{"formula": "ZnIn4Sb4S", "sg": "R3m, no. 160", "xc": "PET-OMat-S (machine-learned potential)", "E_f [eV/atom]": -0.15}
{"formula": "Rh2(SO4)3", "sg": "R-3", "case": "holes", "xc": "r2SCAN with spin–orbit coupling", "remark": "The holes are so heavy that they may hop rather than move in bands, which the calculation assumes", "Seebeck coefficient (1e+18 cm⁻³ doping, 900 K) [uV/K]": 864, "Seebeck coefficient (1e+19 cm⁻³ doping, 900 K) [uV/K]": 667, "Seebeck coefficient (1e+20 cm⁻³ doping, 900 K) [uV/K]": 468, "Seebeck coefficient (1e+21 cm⁻³ doping, 900 K) [uV/K]": 269}
{"formula": "HgGa4As4Se", "sg": "R3m, no. 160", "xc": "r2SCAN+rVV10", "DOS effective mass md* of the conduction band [m_e]": 0.046, "NC (300 K) [cm^-3]": 2.4e+17, "splitting between the lowest and second-lowest conduction bands [eV]": 0.53, "hole effective mass [m_e]": 0.44, "density of states effective mass of holes [m_e]": 1.1, "effective density of states at the valence band edge at 300 K [cm^-3]": 2.7e+19}
{"formula": "spodiosite-type Ca2(AsO4)Cl", "xc": "r2SCAN meta-GGA", "average Bader charge of Ca [e]": 1.65, "average Bader charge of As [e]": 2.79, "average Bader charge of O [e]": -1.32, "average Bader charge of Cl [e]": -0.81}
{"formula": "Sc5Te3", "sg": "P63/mcm", "xc": "r2SCAN meta-GGA", "d ln M/d ln V": 1.51, "hydrostatic bulk modulus [GPa]": 74.4}
{"formula": "Fr2ZnF5", "sg": "P4/mmm, no. 123", "xc": "r2SCAN meta-GGA", "average Bader charge of Fr [e]": 0.95, "average Bader charge of Zn [e]": 1.72, "average Bader charge of F [e]": -0.72}
{"formula": "CrSbSe2", "sg": "R-3m", "xc": "HSE06 hybrid DFT", "calculated band-gap energy [eV]": 0.00}
{"formula": "Mg8V5O16", "sg": "P1, no. 1", "xc": "r2SCAN+U shifted to the HSE06 gap", "calculated absorption onset energy minus bandgap [eV]": 0.00, "direct absorption onset at α = 10 μm⁻¹ [eV]": 2.22, "α_direct at λ = 589 nm [per μm]": 2.2, "maximum theoretical PV efficiency for a 0.5-micrometer-thick absorber (direct absorption only) [%]": 20.6}
{"formula": "I4_1/amd Sn (100)/Pnma TiB (001)", "xc": "r2SCAN+rVV10", "interfacial work of separation [J/m^2]": 2.87, "shortest distance across the interface [angstrom]": 2.43, "work function of Sn minus that of TiB [eV]": 0.238}
{"formula": "Rb(O2)3", "sg": "C2/c, no. 15", "xc": "HSE06 hybrid DFT", "calculated band-gap energy [eV]": 0.49}
{"formula": "diamond (001) with a Ni5Ga3 overlayer", "xc": "r2SCAN with HSE06 band edges", "remark": "this method failed its lab check", "Schottky barrier to the conduction band [eV]": 4.41, "Schottky barrier to the valence band [eV]": 0.89}
{"formula": "In0.111Ga0.889Sb", "sg": "F-43m, no. 216", "case": "random solid solution", "xc": "HSE06 hybrid DFT", "calculated band-gap energy [eV]": 0.77}
{"formula": "Mn2WSe4", "sg": "P1, no. 1", "xc": "HSE06 hybrid DFT", "calculated band-gap energy [eV]": 0.12}
{"formula": "Ba2Pt6GeSi", "sg": "C2/m", "xc": "r2SCAN meta-GGA", "G-modulus [GPa]": 37.1, "E-modulus [GPa]": 101, "Poisson's ratio ν": 0.36, "D_calc [g/cm^3]": 12, "hydrostatic bulk modulus [GPa]": 116, "universal anisotropy index A^U": 0.51}
{"formula": "dibarium trisilicate", "sg": "P2_1, no. 4", "case": "H interstitial", "xc": "DD-RSH-CAM", "(+/−) transition level above the valence band [eV]": 6.14, "(+/−) transition level below the conduction band [eV]": 2.63}
{"formula": "CaLaAsTe", "sg": "R3m, no. 160", "xc": "r2SCAN+rVV10", "rms vibrational amplitude of tellurium in the c direction at 298 K [angstrom]": 0.091, "√⟨u_⊥c²⟩ of Te at 298 K [angstrom]": 0.095}
{"formula": "Ge2Si3Se5", "sg": "P-1", "xc": "r2SCAN+rVV10", "D_calc [g/cm^3]": 4.06, "energy relative to competing phases [meV atom⁻¹]": 43, "E_coh [eV/atom]": 3.94}
{"formula": "Cs2NiAs2", "sg": "Pmma", "xc": "r2SCAN meta-GGA", "E_f [eV/atom]": -0.51}
{"formula": "SrZr(AsO4)2", "sg": "P-3m1", "xc": "HSE06 hybrid DFT", "calculated smallest direct gap [eV]": 5.45, "calculated energy gap including spin-orbit interaction [eV]": 5.35}
{"formula": "HfNiAs2", "sg": "P4_2/mmc, no. 131", "xc": "r2SCAN+rVV10", "E_f [eV/atom]": -0.55}
{"formula": "TcPd5", "sg": "C2/m, no. 12", "case": "double counting: fixed, bands: pbesol, kelvin: 600", "xc": "PBEsol+DMFT at 600 K with a fixed double counting", "spectral weight on magnetic ions normalised to the total at the poorer edge of the DMFT energy gap, assigned 0 if there is no gap or a broad band sets it [%]": 0.00}
{"formula": "Ta2VSe4S2", "sg": "R3m, no. 160", "xc": "r2SCAN+rVV10", "d ln M/d ln V": 0.74, "hydrostatic bulk modulus [GPa]": 38.5}
{"formula": "Li2AgSbSe4", "sg": "I-4", "xc": "r2SCAN+rVV10", "electron effective mass m* [m_e]": 0.51}
{"formula": "Ni3IrCu2", "sg": "Fddd, no. 70", "xc": "r2SCAN meta-GGA", "shortest Ni–Cu bond length [angstrom]": 2.49, "shortest Ni–Ir bond length [angstrom]": 2.53}